DFT results

[DFT (r2SCAN)] AcIrH4 (space group C2/c): bulk modulus = 73 GPa
[DFT (r2SCAN)] ErPt6Ga (space group P4/mmm): bulk modulus = 215 GPa
[DFT (r2SCAN)] Ga6(BO3)5F3 (space group P63/m): bulk modulus = 152 GPa
[r2SCAN+rVV10] C5H16Cl2MgO9P2 (space group P-1): bulk modulus = 15 GPa
[DFT (r2SCAN)] ZnNi4O5 (space group C2/m): bulk modulus = 212 GPa
[DFT (r2SCAN)] Y3RuAl3Si2 (space group P-62m): bulk modulus = 100 GPa
[DFT (r2SCAN)] YZr2Rh3 (space group P4/mmm): bulk modulus = 137 GPa
[DFT (r2SCAN)] CaPt3Al2 (space group P6/mmm): bulk modulus = 147 GPa
[DFT (r2SCAN)] YScPdAu (space group Amm2): bulk modulus = 96 GPa
[DFT (r2SCAN)] barium metaniobate (space group Pbam): bulk modulus = 128 GPa
[DFT (r2SCAN)] Er(SO4)(OH) (space group P21/c): bulk modulus = 76 GPa
[r2SCAN+rVV10] Mg2HfN2 (space group P-3m1): bulk modulus = 126 GPa
[DFT (PBEsol)] Hf2SiGeO8 (space group Cmmm): bulk modulus = 243 GPa
[PET-MAD-S 1.6 (machine-learned potential)] CaLa2Cu (space group P4mm): bulk modulus = 29 GPa
[PET-OMat-S (machine-learned potential)] Mn2RhB2 (space group Cmmm): bulk modulus = 185 GPa
[DFT (r2SCAN)] SrDy2O4 (space group Pnma): bulk modulus = 122 GPa